DFT results

Formula  Space group  Theory  Remark  Result
monoclinic SnGe<sub>4</sub>C  C2  revPBE  -  unit cell volume (Z = 4) 526.5 Å³; volume per atom 21.94 Å³
orthorhombic barium strontium mercury antimonide BaSrHgSb<sub>2</sub>  Cmc2<sub>1</sub>  r²SCAN0+SOC  -  unit cell volume 700.6 Å³; number of formula units Z 4; volume per atom 35.03 Å³
orthorhombic Hg<sub>3</sub>SnSe<sub>2</sub>Te<sub>2</sub>  Fmm2  r²SCAN  -  cell volume V (Z = 4) 868.1 Å³; volume per atom 27.13 Å³
monoclinic cadmium bismuth chloride Cd<sub>3</sub>BiCl<sub>3</sub>  Pm  r²SCAN  doubtful: the cells may differ in a second way, such as a distortion that only some of them made, so their differences needn't come from the stated change  volume of the unit cell (7 atoms) 228.1 Å³
NaIr3B2  P6/mmm  r²SCAN  -  volume of the unit cell 78.00 Å³; number of formula units Z 1
Li4Br3F  Pmn21  r²SCAN  -  cell volume V 325.1 Å³; number of formula units Z 2
orthorhombic Ba<sub>2</sub>SbNbO<sub>6</sub>  Amm2  GGA-PBEsol  -  cell volume 296.6 Å³; number of atoms in the cell 20
tetragonal intermetallic Ca<sub>2</sub>PdSn<sub>2</sub>  P4/mbm  r²SCAN  -  conventional cell volume (Z = 2) 254.9 Å³; volume per atom 25.49 Å³
tetragonal vanadium molybdenum hydride V<sub>2</sub>MoH  I-4m2  r²SCAN  -  volume of the unit cell 89.44 Å³; number of atoms in the cell 8
hexagonal intermetallic La<sub>3</sub>PdPt<sub>2</sub>Pb<sub>3</sub>  P-62m  r²SCAN  -  cell volume (9 atoms) 225.2 Å³; volume per atom 25.02 Å³
orthorhombic titanium hydride Ti<sub>3</sub>H<sub>2</sub>  Immm  r²SCAN  -  conventional cell volume (10 atoms) 114.3 Å³
cubic intermetallic MnZn<sub>12</sub>  Im-3  GGA-PBEsol  -  unit cell volume (26 atoms) 372.1 Å³